Crystal; Space group; Theory; Result
Cu2ZnF6; Pnnm; r²SCAN+U; "principal EFG component V_zz at the Cu site -24.1 ×10²¹ V/m²; EFG asymmetry parameter η at the Cu site 0.03; modulus of the copper nuclear quadrupole coupling e²Qq/h 128 MHz; Cu NQR frequency ν_NQR (highest line) 64.0 MHz; principal EFG component V_zz at the Zn site 4.25 ×10²¹ V/m²; EFG asymmetry parameter η at the Zn site 0.02"
Ba₂ZnSnSe₅; Cmc2₁, No. 36; r²SCAN+rVV10 shifted to the HSE06 gap; "theoretical blueshift of the absorption onset from the bandgap 0.08 eV; threshold energy for direct absorption of 10 per micrometer 2.42 eV; coefficient of direct absorption for 589 nm light 7.1 per μm; η_max of an ideal 0.5 μm thick solar cell (direct transitions only) 20.6 %"
RbHg₂O₂; P1̄, No. 2; DFT (r2SCAN); "electron effective mass at 19° from the c axis 0.50 m_0; effective mass of electrons at an angle of 12° to the crystallographic a axis 0.76 m_0; conduction-band effective mass 22° off the ac-plane normal 4.6 m_0"
ScAlSe₃; Pnma, No. 62; r²SCAN+rVV10; "convex hull distance ΔE_hull 0.0 meV/atom; E_coh 4.71 eV per atom; ρ 3.99 g/cc"